crystal; symmetry; theory; remark; result
Ca2HfSnO6; Fm-3m; revPBE; -; "volume of the unit cell (40 atoms) 558.9 Å³; volume per atom 13.97 Å³"
GaAlSb₂; P3m1; revPBE; -; "volume of the unit cell 122.6 Å³; number of atoms in the cell 4"
Ca₃Pb₅Br₁₆; Cm; r²SCAN+rVV10; -; "volume of the unit cell 1709 Å³; number of formula units Z 2"
InSe; Pnnm; r²SCAN+rVV10; -; "volume of the unit cell 210.2 Å³; number of atoms in the cell 8"
hexagonal YInO₃; P6₃cm; r²SCAN+rVV10; -; "volume of the unit cell 417.0 Å³; number of atoms in the cell 30"
Y₃Ir₂Cu; P4/mmm; r²SCAN+D3(BJ)-ATM; -; "volume of the unit cell 120.3 Å³; number of formula units Z 1"
W(AsO₃)(AsO₄); P3̄; r²SCAN+U; -; "volume of the unit cell (Z = 2) 293.6 Å³; volume per atom 14.68 Å³"
Pb₂O₃; P2₁/c; DFT-r2SCAN; -; volume of the unit cell (20 atoms) 314.0 Å³
HgCd₂Te₃; Cc; DFT-r2SCAN; -; "volume of the unit cell 847.9 Å³; number of formula units Z 4; volume per atom 35.33 Å³"
PbCdTe₂; Pmn2₁; DFT-PBEsol; -; "volume of the unit cell (Z = 2) 247.5 Å³; volume per atom 30.94 Å³"
Ni₃PtPd₂Au₂; Fmm2; EAM (force field); -; "volume of the unit cell (Z = 4) 447.7 Å³; volume per atom 13.99 Å³"
Pb₃Zn₃SeTe₅; P2/m; DFT-r2SCAN; -; volume of the unit cell (12 atoms) 339.2 Å³
Ba₄Tl₃InSb₄; Cm; DFT-PBEsol; -; volume of the unit cell (Z = 2) 886.6 Å³
HfTi₄Ta₄W; P4/m; DFT-r2SCAN; -; "volume of the unit cell (Z = 1) 177.9 Å³; volume per atom 17.79 Å³"
LaScIn₂N₄; Cmmm; rMS-RPBEl; -; volume of the unit cell (16 atoms) 224.4 Å³
Cd₂SeTe; P4/nmm; r²SCAN+rVV10; doubtful: two programs disagree under rev-vdW-DF2; "volume of the unit cell 203.4 Å³; number of formula units Z 2"